Computed values

According to MS2, orthorhombic CoB (space group Pnma, no. 62) (remark: in its own antiferromagnetic order) has a total spin moment of 0.00 μB per formula unit.
According to DFT-r2SCAN, rhombohedral TiNbO2 (space group R-3m, no. 166) (remark: the magnetic order is undecided) has a net magnetic moment of 0.13 μB/formula unit.
According to r2SCAN+rVV10, tetragonal ZnSnBi2 (space group I-42d, no. 122) has a net moment per formula unit of 0.00 μB.
At the DFT-r2SCAN level, tetragonal WCoNi2 (space group I4/mmm, no. 139) shows a net magnetic moment of 0.00 μB/formula unit.
According to r2SCAN+rVV10, InSnBi (space group I4mm) has a total magnetic moment per formula unit of 0.00 μB.
At the DFT-HSE06 level, rock-salt CsH (space group Fm-3m, no. 225) shows a total magnetic moment per formula unit of 0.00 μB.
According to BEEF-vdW, WCoPt2 (space group I4/mmm) (remark: other calculations of this phase find no net moment) has a magnetic moment per formula unit of 0.73 μB.
According to r2SCAN0, Zr15GeO32 (space group P1) has a magnetic moment of 0.00 μB/formula unit.
According to OFR2, cubic Mn2FeAs (space group F-43m, no. 216) (remark: doubtful; other calculations of this phase find no net moment) has a net moment of 3.00 μB/formula unit.
At the DFT-PBE level, tetragonal MgMnTe2 (space group P-4m2, no. 115) shows a magnetic moment per formula unit of 0.00 μB.
According to DFT-HSE06, orthorhombic SrCaTi2O6 (space group Cmcm, no. 63) has a magnetic moment per formula unit of 0.00 μB.
At the DFT (LDA) level, MnPt3Ni12 (space group P4/mmm) (remark: another spin order may be lower) shows a total spin moment per formula unit of 11.60 μB.